Computed values

formula & symmetry & case & method & theoretical VBM–CBM gap [eV] & expt. \\
\hline
cadmium telluride (CdTe) & - & +2% biaxial strain in the (001) plane & DFT-LDA & 0.51 & unstrained CdTe (F-43m): band gap 1.49 eV (300 K) \\
Ti2AlC MAX phase & P63/mmc & +2% biaxial strain in the (0001) plane, other dimensions held & DFT (r2SCAN) & 0.00 & unstrained Ti2AlC (MAX phase, P63/mmc): band gap 0 eV (a metal, no gap) \\